Calculated properties

r²SCAN run on Sm3Re2O9 [P-1, No. 2] finished: conduction-band effective mass = 2.50 mₑ
GGA-PBEsol run on Na2CdSiS3Te [Cm, No. 8] finished: conduction-band effective mass = 0.22 mₑ